First-principles data

According to r2SCAN+rVV10, a cubic TbHg(111)/rhombohedral Bi2Te3(0001) junction has a shortest distance across of 3.02 Å.
At the r2SCAN+rVV10 level, Fm-3m Al(110) on Fm-3m Mg2Si(111) shows a shortest distance across of 2.65 Å and an interface dipole of 1.16 eV.
According to r2SCAN+rVV10, a W(110) [Im-3m]/monoclinic AlNbO4(001) junction has a shortest distance across of 2.08 Å and an interface dipole of 1.00 eV.
At the r2SCAN+rVV10 level, Fd-3m ZnGa2O4(100) on Fd-3m Ge(100) shows a shortest distance across of 1.75 Å and an interface dipole of 1.06 eV.
At the r2SCAN+rVV10 level, Fd-3m MgCu2(111) on R-3m BaTiF6(11-20) shows a shortest distance across of 1.97 Å and an interface dipole of -1.38 eV.
At the r2SCAN+rVV10 level, Fm-3m Ni(111) on P63/mmc TlInS2(0001) shows a shortest distance across of 2.59 Å and an interface dipole of 1.13 eV.
According to r2SCAN+rVV10, an orthorhombic CoB(001)/tetragonal WO3(001) junction has a shortest distance across of 1.39 Å and an interface dipole of -1.09 eV.
At the r2SCAN+rVV10 level, P4/nmm SnO(001) on Fd-3m Si(100) shows a shortest distance across of 2.57 Å and an interface dipole of -0.866 eV.
At the r2SCAN+rVV10 level, Fddd TiSi2(111) on P21/c SrNb2O6(011) shows a shortest distance across of 1.70 Å and an interface dipole of 2.21 eV.
At the r2SCAN+rVV10 level, a tetragonal ScPO4(100)/cubic Si(111) junction shows a shortest distance across of 1.83 Å.
At the r2SCAN+rVV10 level, an orthorhombic Fe3C(010)/rhombohedral Al2O3(01-12) junction shows a shortest distance across of 1.96 Å and an interface dipole of -0.06 eV.
According to r2SCAN+rVV10, a TiSi2(010) [Cmcm]/cubic TbN(100) junction, fit 2 has a shortest distance across of 1.84 Å and an interface dipole of 1.39 eV.
At the r2SCAN+rVV10 level, a hexagonal Zr2InN(0001)/orthorhombic CoAsS(010) junction shows a shortest distance across of 2.38 Å and an interface dipole of -0.40 eV.
At the r2SCAN+rVV10 level, a cubic HoHg(110)/cubic La2Zr2O7(110) junction shows a shortest distance across of 2.14 Å and an interface dipole of 1.55 eV.
According to r2SCAN+rVV10, an orthorhombic HfGe2(010)/orthorhombic Cs2S(100) junction has a shortest distance across of 3.87 Å and an interface dipole of 1.93 eV.
At the r2SCAN+rVV10 level, P63/mmc Cr2AlC(0001) on F-43m GaSb(110) shows a shortest distance across of 2.44 Å and an interface dipole of 0.38 eV.